- CuMnSe<sub>4</sub>SnZn (space group C2): OFR2 (remark: another spin order may be lower) total magnetic moment 4.20 μB/formula unit
- Cu2HgI5 (space group P1): r2SCAN+U+rVV10 total magnetic moment 0.00 μB/formula unit